First-principles data

- DyZn5 in P6/mmm: DFT (r2SCAN) unit cell volume 98.70 Å³, number of formula units Z 1
- scheelite-type SrMoO4 in I4_1/a: DFT (PBEsol) unit cell volume (Z = 4) 344.5 Å³, volume per atom 14.36 Å³
- CSi3 in P3m1: DFT (PBE) unit cell volume (Z = 1) 59.70 Å³
- YHOSe in P2_1/m: r²SCAN+D3(BJ) unit cell volume (8 atoms) 132.2 Å³